{"formula": "AgPuBr4", "sg": "C2/m", "xc": "r2SCAN+rVV10", "magnetic moment per formula unit [μB]": 0.00}
{"formula": "B2 Ir1 V2", "sg": "P4/mbm", "xc": "PBEsol", "total spin moment per formula unit [μB]": 0.00}
{"formula": "F1 Ho1 O1", "sg": "P-43m", "xc": "r2SCAN", "remark": "4f moments left out", "magnetic moment [μB per formula unit]": 0.00}
{"formula": "TaWRh2Si2", "sg": "P21/m", "xc": "r2SCAN", "magnetic moment [μB/formula unit]": 0.00}
{"formula": "Nb3 Se2 Te4", "sg": "C2/m", "xc": "rev-vdW-DF2", "net magnetic moment [μB/formula unit]": 0.00}
{"formula": "Cs1 N4 Na1", "sg": "I4_1/amd", "xc": "r2SCAN", "total magnetic moment [μB/formula unit]": 1.63}
{"formula": "B1 Ta2", "sg": "I4/mcm", "xc": "r2SCAN", "total spin moment [μB/formula unit]": 0.00}
{"formula": "Ag1 Dy1 Si1", "sg": "P-62m", "xc": "r2SCAN", "remark": "other calculations of this phase find no net moment", "total spin moment [μB per formula unit]": 4.88}
{"formula": "Ag2 Mg1 Pt5", "sg": "P2/m", "xc": "r2SCAN", "M_tot [μB per formula unit]": 0.00}
{"formula": "HfTi2Ir2B2", "sg": "Cmmm", "xc": "r2SCAN", "total spin moment per formula unit [μB]": 0.00}
{"formula": "Na1 O6 Re1 Sr2", "sg": "P2_1/c", "xc": "r2SCAN", "total magnetic moment per formula unit [μB]": 0.00}
{"formula": "B2 O5 Si1", "sg": "C222_1", "xc": "r2SCAN+rVV10", "net moment [μB/formula unit]": 0.00}
{"formula": "Si3Cl4F6", "sg": "P-1", "xc": "r2SCAN+rVV10", "M_tot [μB per formula unit]": 0.00}
{"formula": "Al1 F5 Fe1", "sg": "Immm", "xc": "vdW-DF2", "remark": "other calculations of this phase find no net moment", "net moment per formula unit [μB]": 4.00}
{"formula": "Cu2 Pt6 Re1", "sg": "P-3m1", "xc": "PBEsol", "magnetic moment [μB per formula unit]": 0.00}
{"formula": "Cu1 O3 Pr1", "sg": "R-3c", "xc": "PBEsol", "remark": "other calculations of this phase find no net moment", "magnetic moment [μB per formula unit]": 1.52}
{"formula": "Cu3 Fe4 Mg1 O12", "sg": "Im-3", "xc": "r2SCAN+U", "magnetic moment per formula unit [μB]": 9.0}
{"formula": "Ga1 N1 O1 Zn1", "sg": "Pmc2_1", "xc": "HSE06", "total spin moment [μB/formula unit]": 0.00}
{"formula": "C3 Hf1 Nb2", "sg": "Immm", "xc": "r2SCAN", "M_tot [μB per formula unit]": 0.00}
{"formula": "inverse spinel Zn2SnO4", "sg": "Imma", "xc": "r2SCAN+rVV10", "net moment per formula unit [μB]": 0.00}
{"formula": "Cl8 Fr3 Mn2", "sg": "C2/m", "xc": "r2SCAN+U+rVV10", "magnetic moment [μB per formula unit]": 9.00}
{"formula": "Sr3Co2O5Cl2", "sg": "I4/mmm", "xc": "PBEsol", "remark": "doubtful; other calculations of this phase find no net moment", "magnetic moment per formula unit [μB]": 2.99}
{"formula": "B4 Mg1 Ni1", "sg": "Cmmm", "xc": "r2SCAN", "total spin moment [μB per formula unit]": 0.00}
{"formula": "Te3 Zn1 Zr1", "sg": "Pc", "xc": "r2SCAN+rVV10", "magnetic moment [μB/formula unit]": 0.00}
{"formula": "Cd1 Pt1 Sn1", "sg": "F-43m", "xc": "r2SCAN+rVV10", "total magnetic moment [μB/formula unit]": 0.00}
{"formula": "Al1 S3 Se1 V1", "sg": "C2/m", "xc": "r2SCAN+rVV10", "remark": "the magnetic order is undecided", "total magnetic moment per formula unit [μB]": 1.41}
{"formula": "Al3 Ge1 Mg1 N5", "sg": "Cmc2_1", "xc": "HSEsol", "net moment [μB/formula unit]": 0.00}
{"formula": "Fe1 Mn2 Pd1", "sg": "P4/mmm", "xc": "TPSS", "remark": "another spin order may be lower", "net moment [μB/formula unit]": 7.90}
{"formula": "Fe8 Mn4 Y1", "sg": "I4/mmm", "xc": "r2SCAN", "total magnetic moment [μB per formula unit]": 0.00}
{"formula": "K1 Rb1 Te2", "sg": "P-62m", "xc": "r2SCAN+rVV10", "total magnetic moment [μB per formula unit]": 0.00}
{"formula": "LiSn4Se8", "sg": "R-3m", "xc": "r2SCAN", "total spin moment [μB/formula unit]": 0.00}
{"formula": "B2 Co3 Mn1", "sg": "Fmm2", "xc": "mBEEF", "total spin moment [μB per formula unit]": 6.35}